Calculated properties

When Ca1 Mn1 O4 Sr1 (I4mm) is calculated with r2SCAN+U with independent particles and r2SCAN+U's gap, where absorption reaches 1 per μm, the photon energy at which absorption reaches 1 per μm is 1.56 eV.
When Ce1 Na8 O12 Zr3 (C2) (gap: HSE06, wavelength: 589, thickness: 500) is calculated with r2SCAN with independent particles and HSE06's gap, where absorption reaches 1 per μm (remark: 0.33 eV above the gap), the photon energy at which absorption reaches 1 per μm is 5.07 eV.